PET-OMat-S (machine-learned potential) gives hexagonal Mo₃Ni₃Ge₂Si (No. 174) a conventional cell volume (9 atoms) of 120.4 Å³.
DFT-PBEsol predicts that ZnSiP2 (P-4m2) has a unit cell volume of 74.69 Å³ and a number of formula units Z of 1.
DFT-r2SCAN predicts that Th2Zr3Ge4 (P21/c) has a cell volume (18 atoms) of 395.3 Å³ and a volume per atom of 21.96 Å³.
LAK gives SnNi3S4 (P-43m) a unit cell volume of 150.1 Å³ and a number of formula units Z of 1.
DFT-r2SCAN predicts that orthorhombic Sc₃Ni₄Si₄ (No. 71) has a volume of the conventional unit cell (22 atoms) of 310.0 Å³.
optB88-vdW gives cubic Fe₂NiPb (No. 216) a unit-cell volume (16 atoms) of 230.3 Å³.
DFT-PBEsol gives trigonal MnFeNi (No. 156) a volume of the unit cell of 30.52 Å³, a number of atoms in the cell of 3 and a volume per atom of 10.17 Å³.
DFT-r2SCAN predicts that trigonal La₉Ni₂Sb₈ (No. 157) has a cell volume of 624.5 Å³ and a number of atoms in the cell of 19.